compound  space group  theory  result
RbSb2F7  P21/c  r²SCAN+rVV10 shifted to the HSE06 gap  refractive index at 589 nm (perpendicular to the bc plane) 1.62; refractive index at 589 nm (along c) 1.65; refractive index at 589 nm (along b) 1.67
Rb$_2$PuCl$_5$  Pnma, #62  r²SCAN+rVV10  elastic constant (C44) 19.1 GPa; elastic constant (C55) 8.4 GPa; elastic constant (C66) 14.8 GPa